## SrInSi (P63/mmc)
r2SCAN results
unscreened free-carrier plasma energy ħω_p: 2.47 eV
minimum Drude plasma frequency over polarization directions: 2.00 eV
lowest plasmon excitation energy: 12.04 eV
solar absorptance of an opaque sample: 53 %
width of the hyperbolic region: 0.00 eV